DFT results

[PBE] cubic O3PbTi: volume of the unit cell (Z = 1) = 62.51 Å³